First-principles data

According to PET-OMat-S (machine-learned potential), Zn6SSe2Te3 (Pm) has a unit cell volume of 310.1 Å³ and a number of formula units Z of 1.

According to MACE-MPA-0 (machine-learned potential), tetragonal Ba₆Bi₃S₂ (barium bismuth sulfide) (I4/mmm) has a unit cell volume (22 atoms) of 1013 Å³ and a volume per atom of 46.03 Å³.

At the PBE level, rock-salt TaC shows a unit cell volume (Z = 4) of 88.70 Å³.

At the PET-OMat-S (machine-learned potential) level, monoclinic Al₆N₅As (Cm) shows a unit cell volume of 294.5 Å³, a number of atoms in the cell of 24 and a volume per atom of 12.27 Å³.

At the SevenNet-l3i5 (machine-learned potential) level, NbRu5PtAl5 (I-4m2) shows a unit cell volume of 340.3 Å³ and a number of atoms in the cell of 24.

At the HSE06 level, monoclinic Lu₃BiO₃ (lutetium bismuth oxide) (C2/m) shows a unit cell volume of 498.4 Å³ and a number of formula units Z of 4.

According to r2SCAN, LaOF (F-43m) has a unit cell volume of 177.0 Å³ and a number of atoms in the cell of 12.

According to r2SCAN+rVV10, orthorhombic ZrTiSe₄ (zirconium titanium selenide) (Imma) has a unit cell volume of 577.7 Å³, a number of formula units Z of 4 and a volume per atom of 24.07 Å³.

According to r2SCAN, PbHf(BO3)2 (P21) has a unit cell volume (Z = 2) of 233.2 Å³.

According to r2SCAN, rhombohedral intermetallic ScIr₄In₄ (R3̄m) has a unit cell volume (hexagonal axes, Z = 3) of 490.9 Å³.

According to r2SCAN, orthorhombic intermetallic Ba₃Ga₅ (Cmcm) has a unit cell volume (32 atoms) of 931.5 Å³.

According to r2SCAN, FeNiAl5 (Amm2) has a unit cell volume (Z = 8) of 768.3 Å³.

According to r2SCAN, Al6N4PAs (P3m1) has a unit cell volume of 162.1 Å³ and a number of formula units Z of 1.

According to PBE, orthorhombic intermetallic MoAg (Cmmm) has a unit cell volume (Z = 2) of 66.41 Å³.

At the r2SCAN+rVV10 level, Sr3MgAs6O18I2 (P3) shows a unit cell volume of 471.0 Å³ and a number of formula units Z of 1.

At the r2SCAN+D3(BJ)-ATM level, cubic intermetallic Li₃Ga (Fm3̄m) shows a unit cell volume of 246.9 Å³, a number of formula units Z of 4 and a volume per atom of 15.43 Å³.

According to r2SCAN+rVV10, monoclinic UIBr₃ (C2/m) has a unit cell volume of 734.4 Å³, a number of atoms in the cell of 20 and a volume per atom of 36.72 Å³.

At the SOGGA level, anti-La2O3-type Mg₃N₂ shows a unit cell volume of 57.31 Å³, a number of atoms in the cell of 5 and a volume per atom of 11.46 Å³.

At the r2SCAN level, orthorhombic In₅As₃P₂ (Cmc2₁) shows a unit cell volume of 1094 Å³ and a number of formula units Z of 4.

According to r2SCAN, MgTi4VC4N2 (P-3m1) has a unit cell volume (12 atoms) of 118.2 Å³.

According to MACE-MPA-0 (machine-learned potential), orthorhombic K₂Ag₂GeSe₄ (Fddd) has a unit cell volume of 2109 Å³ and a number of atoms in the cell of 72.

According to r2SCAN, orthorhombic LaBS₃ (Pna2₁) has a unit cell volume of 425.4 Å³ and a number of atoms in the cell of 20.

At the r2SCAN level, cubic intermetallic Fe₃Ir₄Al₈ (Pm3̄m) shows a unit cell volume (15 atoms) of 201.2 Å³.

At the r2SCAN level, cubic Tl₂Sr₂O₃ (thallium strontium oxide) (I2₁3) shows a unit cell volume (Z = 4) of 520.0 Å³ and a volume per atom of 18.57 Å³.

At the r2SCAN+U level, rhombohedral Li₂ZnMnCl₆ (lithium zinc manganese chloride) (R3) shows a unit cell volume (hexagonal axes, 30 atoms) of 593.7 Å³.

According to r2SCAN, rhombohedral B₂Al₅As₄P₃ (R3m) has a unit cell volume (hexagonal axes, 42 atoms) of 811.5 Å³.

According to PBEsol, tetragonal Cs₂CuBiBr₆ (cesium copper bismuth bromide) (P4/mmm) has a unit cell volume (10 atoms) of 336.2 Å³.

According to r2SCAN, orthorhombic intermetallic MgHfCuIn (Imm2) has a unit cell volume of 149.5 Å³ and a number of atoms in the cell of 8.

At the SCAN+rVV10 level, rhombohedral BaGa₂GeO₆ (R3̄) shows a unit cell volume (hexagonal axes) of 412.7 Å³, a number of atoms in the cell of 30 and a volume per atom of 13.76 Å³.

According to LDA, ZrSiO4 (I41/amd) has a unit cell volume (Z = 4) of 257.1 Å³ and a volume per atom of 10.71 Å³.

At the PET-OMAD-S (machine-learned potential) level, orthorhombic intermetallic MgTi (Cmme) shows a unit cell volume of 152.7 Å³ and a number of formula units Z of 4.

According to EAM (force field), orthorhombic intermetallic WAu₅ (Cmmm) (remark: doubtful: it relaxed to a cell whose proportions differ from the given one's by over 8%) has a unit cell volume of 207.8 Å³ and a number of atoms in the cell of 12.